Calculated properties

Calculations on Cs2TlInI4 (P2/m) with HSE06 yield a cell volume (Z = 1) of 412.7 Å³ and a volume per atom of 51.59 Å³.
Calculations on AgScTe₂ (P-3m1) with PET-OMat-S (machine-learned potential) yield a conventional cell volume of 106.4 Å³ and a number of formula units Z of 1.
With rev-vdW-DF2, we obtain for Br₃CsGa (R-3m) a cell volume (hexagonal axes, 30 atoms) of 1151 Å³.
Calculations on HgPPd₅ (P4/mmm) with r2SCAN yield a unit-cell volume (7 atoms) of 109.6 Å³.
With SevenNet-0 (machine-learned potential), we obtain for LaScZn₄ (P6/mmm) a cell volume (6 atoms) of 121.0 Å³.
Calculations on Ba₂N₃U (C2/c) with r2SCAN yield a volume of the conventional unit cell (48 atoms) of 903.8 Å³.
With PBEsol, we obtain for B₂GeMgO₆ (R-3) a unit cell volume (hexagonal axes) of 263.0 Å³, a number of formula units Z of 3 and a volume per atom of 8.768 Å³.
Calculations on C₈H₂₀N₂O₂Sn (Aea2) with r2SCAN+rVV10 yield a unit cell volume of 1142 Å³ and a number of formula units Z of 4.
With PET-OMat-S (machine-learned potential), we obtain for NbO₄V (P-4m2) a unit cell volume (6 atoms) of 62.71 Å³.
With r2SCAN+rVV10, we obtain for Li2ZnAl (F-43m) a unit cell volume of 233.6 Å³, a number of formula units Z of 4 and a volume per atom of 14.60 Å³.
With MACE-MPA-0 (machine-learned potential), we obtain for HfN₄V₂Zr (P4/mmm) a unit cell volume of 84.98 Å³ and a number of formula units Z of 1.
Calculations on Ti2VMo2 (R-3m) with r2SCAN+rVV10 yield a volume of the unit cell (hexagonal axes, Z = 3) of 229.2 Å³.
With PBE, we obtain for LaCu2InO4 (C2/m) a cell volume (16 atoms) of 262.1 Å³.
Calculations on Al₃As₅Ga₂ (I-4m2) with GFN1-xTB (tight binding) yield a unit-cell volume of 451.8 Å³ and a number of formula units Z of 2.
With HSEsol+SOC, we obtain for Ag₇In (Fm-3m) a cell volume V of 553.2 Å³ and a number of formula units Z of 4.
With PBE, we obtain for N₂NbV (P4/mmm) a unit cell volume of 39.84 Å³ and a number of formula units Z of 1.
Calculations on Cr2As (Fm-3m) with PET-OMat-S (machine-learned potential) (remark: not the ground state) yield a volume of the conventional unit cell of 188.5 Å³ and a number of formula units Z of 4.
Calculations on C₁₁H₁₁CdN₃O₈ (P-1) with r2SCAN+rVV10 yield a unit cell volume (Z = 2) of 657.6 Å³.
With PBEsol, we obtain for C₂SiV (Pm) a conventional cell volume of 191.8 Å³ and a number of atoms in the cell of 20.
Calculations on AlCuRhTi (F-43m) with BEEF-vdW yield a unit cell volume of 228.1 Å³, a number of formula units Z of 4 and a volume per atom of 14.26 Å³.
With r2SCAN+rVV10, we obtain for AlNaO₆SrW (F-43m) a unit cell volume of 441.6 Å³ and a number of atoms in the cell of 40.
Calculations on LaIrGe (P-6m2) with HISS+SOC yield a volume of the unit cell (Z = 1) of 67.24 Å³.
Calculations on CdMgTe₂ (Pmm2) with r2SCAN yield a cell volume of 414.1 Å³, a number of atoms in the cell of 12 and a volume per atom of 34.51 Å³.
With optB88-vdW, we obtain for Hf₄S₅Se₂Te (Cm) a unit-cell volume of 582.0 Å³ and a number of formula units Z of 2.
Calculations on Y3As2Se (C2/m) with HSE12s yield a unit cell volume (Z = 2) of 290.9 Å³ and a volume per atom of 24.24 Å³.
Calculations on Mg₄Pb (P-3m1) with r2SCAN-L yield a cell volume (5 atoms) of 120.0 Å³.
With r2SCAN, we obtain for AlB2-type B₂Nb (P6/mmm) a conventional cell volume (3 atoms) of 27.66 Å³.
Calculations on 6H-Ba₃Fe₂O₉Te with PBEsol yield a volume of the unit cell (30 atoms) of 399.0 Å³.
With r2SCAN+D3(BJ), we obtain for GaAs5 (Cc) a cell volume V of 579.0 Å³, a number of atoms in the cell of 24 and a volume per atom of 24.13 Å³.
Calculations on Al₅GaN₅P (R3) with PBEsol yield a conventional cell volume (hexagonal axes) of 428.3 Å³ and a number of formula units Z of 3.
With PBEsol, we obtain for MnFePtPd (Cmmm) a unit cell volume (16 atoms) of 220.4 Å³.
Calculations on As₂CaNi₂ (P4/nmm) with r2SCAN yield a unit-cell volume (10 atoms) of 161.8 Å³.